Computed values

Rh4PdPt5 (space group P4/mmm) | r²SCAN | average partial charge on rhodium by Bader partitioning: 0.21 e | average partial charge on palladium by Bader partitioning: 0.10 e | average partial charge on platinum by Bader partitioning: -0.19 e
Hf3Zn2 (space group P4/mmm, tetragonal) | r²SCAN | average partial charge on hafnium by Bader partitioning: 0.72 e | average partial charge on zinc by Bader partitioning: -1.08 e
WPdPt14 (space group P4/mmm, tetragonal) | r²SCAN | average partial charge on tungsten by Bader partitioning: 1.48 e | average partial charge on palladium by Bader partitioning: 0.18 e | average partial charge on platinum by Bader partitioning: -0.12 e
MgIn8Sn2 (space group P4/mmm, tetragonal) | r²SCAN | average partial charge on magnesium by Bader partitioning: 1.43 e | average partial charge on indium by Bader partitioning: -0.13 e | average partial charge on tin by Bader partitioning: -0.18 e
PuCl4 (space group Cmmm, orthorhombic) | r2SCAN+rVV10 | average partial charge on plutonium by Bader partitioning: 2.24 e | average partial charge on chlorine by Bader partitioning: -0.56 e
Zr8Mn (space group I4/mmm, tetragonal) | r²SCAN | average partial charge on zirconium by Bader partitioning: 0.14 e | average partial charge on manganese by Bader partitioning: -0.91 e
Ca2NpO5 (space group C2/c, monoclinic) | r2SCAN+U | average partial charge on calcium by Bader partitioning: 1.61 e | average partial charge on neptunium by Bader partitioning: 2.82 e | average partial charge on oxygen by Bader partitioning: -1.21 e
Sr5Ca (space group Pmmn, orthorhombic) | r²SCAN | average partial charge on strontium by Bader partitioning: 0.26 e | average partial charge on calcium by Bader partitioning: -1.31 e
perovskite Ti3AlC | r²SCAN | average partial charge on titanium by Bader partitioning: 1.25 e | average partial charge on aluminum by Bader partitioning: -1.37 e | average partial charge on carbon by Bader partitioning: -2.40 e
Y3Ni3Ga8 (space group Cm, monoclinic) | r²SCAN | average partial charge on yttrium by Bader partitioning: 1.66 e | average partial charge on nickel by Bader partitioning: -0.82 e | average partial charge on gallium by Bader partitioning: -0.31 e
RbAlSi (space group P4/nmm, tetragonal) | r²SCAN | average partial charge on rubidium by Bader partitioning: 0.69 e | average partial charge on aluminum by Bader partitioning: 1.66 e | average partial charge on silicon by Bader partitioning: -2.35 e
Ba2Cu3O6 (space group P2/m) | r²SCAN | average partial charge on barium by Bader partitioning: 1.61 e | average partial charge on copper by Bader partitioning: 1.17 e | average partial charge on oxygen by Bader partitioning: -1.12 e
ScHfRuCu (space group P4mm, tetragonal) | r²SCAN | average partial charge on scandium by Bader partitioning: 1.52 e | average partial charge on hafnium by Bader partitioning: 1.50 e | average partial charge on ruthenium by Bader partitioning: -1.75 e | average partial charge on copper by Bader partitioning: -1.27 e
Mg4AlSn (space group P4/mmm, tetragonal) | r²SCAN | average partial charge on magnesium by Bader partitioning: 1.45 e | average partial charge on aluminum by Bader partitioning: -2.94 e | average partial charge on tin by Bader partitioning: -2.85 e
Sn3Se4 (space group C2/m, monoclinic) | r2SCAN+rVV10 | average partial charge on tin by Bader partitioning: 1.04 e | average partial charge on selenium by Bader partitioning: -0.78 e
CaRhF5 (space group C2/c, monoclinic) | r²SCAN | average partial charge on calcium by Bader partitioning: 1.71 e | average partial charge on rhodium by Bader partitioning: 1.72 e | average partial charge on fluorine by Bader partitioning: -0.69 e
Pd2PtSn2 (space group Cmc21, orthorhombic) | r²SCAN | average partial charge on palladium by Bader partitioning: -0.40 e | average partial charge on platinum by Bader partitioning: -0.81 e | average partial charge on tin by Bader partitioning: 0.80 e
ordered TiPdAuIn0.5Al0.5 (space group P-4m2, tetragonal) | r²SCAN | average partial charge on titanium by Bader partitioning: 1.50 e | average partial charge on palladium by Bader partitioning: -1.13 e | average partial charge on gold by Bader partitioning: -1.44 e | average partial charge on indium by Bader partitioning: 0.41 e | average partial charge on aluminum by Bader partitioning: 1.73 e
Na2In3Ge (space group Cm, monoclinic) | r²SCAN | average partial charge on sodium by Bader partitioning: 0.82 e | average partial charge on indium by Bader partitioning: -0.24 e | average partial charge on germanium by Bader partitioning: -0.91 e
FePd2 (space group Immm) | r²SCAN | average partial charge on iron by Bader partitioning: 0.76 e | average partial charge on palladium by Bader partitioning: -0.38 e
SrMg3Ir2 (space group P6/mmm) | r²SCAN | average partial charge on strontium by Bader partitioning: 1.33 e | average partial charge on magnesium by Bader partitioning: 1.44 e | average partial charge on iridium by Bader partitioning: -2.82 e
Ba3SrAg4 (space group Pmm2) | r²SCAN | average partial charge on barium by Bader partitioning: 1.11 e | average partial charge on strontium by Bader partitioning: 1.27 e | average partial charge on silver by Bader partitioning: -1.15 e
Pr6N3S4Cl (space group Pnma, orthorhombic) | r²SCAN | average partial charge on praseodymium by Bader partitioning: 1.92 e | average partial charge on nitrogen by Bader partitioning: -1.75 e | average partial charge on sulfur by Bader partitioning: -1.36 e | average partial charge on chlorine by Bader partitioning: -0.84 e
ordered Ba0.5Ca0.5Al2O4 (space group Imm2, orthorhombic) | r²SCAN | average partial charge on barium by Bader partitioning: 1.64 e | average partial charge on calcium by Bader partitioning: 1.64 e | average partial charge on aluminum by Bader partitioning: 2.56 e | average partial charge on oxygen by Bader partitioning: -1.69 e